First-principles data

Task: estimate the DFT-r2SCAN result for Ge1 Li1 S2 in R-3m.
Answer: volume of the unit cell (hexagonal axes) 203.6 Å³ and number of atoms in the cell 12

Q: What does DFT-HSE06 give for Ag2 Ge1 Mg1 S4 in I-4?
A: The unit-cell volume is 361.4 Å³ and the number of atoms in the cell is 16.